Computed values

With r²SCAN+rVV10, we obtain for Tl2Hg3Te4 [C2/c, monoclinic] a volume of the unit cell (Z = 4) of 1165 Å³ and a volume per atom of 32.36 Å³.
With DFT-PBEsol, we obtain for OsSbTe [P21/c, monoclinic] a unit cell volume (Z = 4) of 264.7 Å³.